First-principles data

Within PBEsol+DMFT, cubic TiFeSi2 (space group Fm-3m) (keeping the MnFeSi2 lattice) is found to have an electronic heat capacity coefficient γ of 32.800 mJ/(mol K²).
trigonal Co2InGe2 (space group P-3m1) was studied in PBEsol+DMFT, where its electronic heat capacity coefficient γ equals 5.480 mJ/(mol K²).
Within PBEsol+DMFT, tetragonal MgTaCo2 (space group P4/mmm) (+1.6% biaxial strain in (001), no Poisson relaxation) is found to have an electronic heat capacity coefficient γ of 17.788 mJ/(mol K²).
Within PBEsol+DMFT, TaRhCo (space group P63/mmc) is found to have an electronic heat capacity coefficient γ of 8.913 mJ/(mol K²).
Within PBEsol+DMFT, NiPt2Cu4 (space group R3m) is found to have an electronic heat capacity coefficient γ of 24.115 mJ/(mol K²).
orthorhombic TiNiPb (space group Cmcm) was studied in PBEsol+DMFT, where its electronic heat capacity coefficient γ equals 10.716 mJ/(mol K²).
Within PBEsol+DMFT, the (001) surface of CoPt (space group P4/nmm) (14.4 Å film) is found to have an electronic heat capacity coefficient γ of 53.14 mJ/(mol K²).
tetragonal Pt2Pd3 (space group I4/mmm) (biaxial ε∥ = +1%, (110) plane) was studied in PBEsol+DMFT, where its electronic heat capacity coefficient γ equals 22.675 mJ/(mol K²).
double perovskite Sr2TiMoO6 (space group Fm-3m) was studied in PBEsol+DMFT, where its electronic heat capacity coefficient γ equals 26.48 mJ/(mol K²).
Within PBEsol+DMFT, H-phase Ti2AlN (-2% uniaxial deformation along [1-100]) is found to have an electronic heat capacity coefficient γ of 5.340 mJ/(mol K²). As measured, unstrained Ti2AlN (MAX phase, P63/mmc) has a Sommerfeld coefficient of 5.92 mJ/(mol K²) (low-temperature heat capacity).
Within PBEsol+DMFT, tetragonal VSn (space group I4/mmm) is found to have an electronic heat capacity coefficient γ of 5.258 mJ/(mol K²).
Within PBEsol+DMFT, rhombohedral TiNi4 (space group R-3m) is found to have an electronic heat capacity coefficient γ of 53.05 mJ/(mol K²).
tetragonal SrRhIrGe2 (space group I-4m2) (biaxial ε∥ = +0.5%, (110) plane) was studied in PBEsol+DMFT, where its electronic heat capacity coefficient γ equals 3.050 mJ/(mol K²).
Within PBEsol+DMFT, monoclinic Sr2PdPtAs2 (space group Pc) is found to have an electronic heat capacity coefficient γ of 5.610 mJ/(mol K²).
orthorhombic Co2O (space group Pnnm) was studied in PBEsol+DMFT, where its electronic heat capacity coefficient γ equals 66.33 mJ/(mol K²).
Within PBEsol+DMFT, tetragonal LaFe4Al8 (space group I4/mmm) (biaxial ε∥ = -1.5%, (001) plane) is found to have an electronic heat capacity coefficient γ of 130.5 mJ/(mol K²).